Calculated properties

r2SCAN predicts that Ruddlesden-Popper Ba2ZrO4(101) surface (outermost layer half a layer of O, subsurface Ba) has a surface relaxation Δz of the outer O atoms (relative to the slab center, outward positive) of -0.11 angstrom.

r2SCAN predicts that the (10-10) surface of hexagonal Mn3Ge [P63/mmc] (ending in MnGe over 2 Mn) has a surface relaxation Δz of the outer Mn atoms (relative to the slab center, outward positive) of 0.14 angstrom and a surface relaxation Δz of the outer Ge atoms (relative to the slab center, outward positive) of 0.09 angstrom.

r2SCAN predicts that Nb2CAs MAX phase(0001) surface (outermost layer half a layer of As, subsurface Nb) has a surface relaxation Δz of the outer As atoms (relative to the slab center, outward positive) of 0.01 angstrom.

r2SCAN gives the (110) surface of BaPt2Sb2 [C2/m] (ending in Sb over BaPtSb) a surface relaxation Δz of the outer Sb atoms (relative to the slab center, outward positive) of -0.02 angstrom.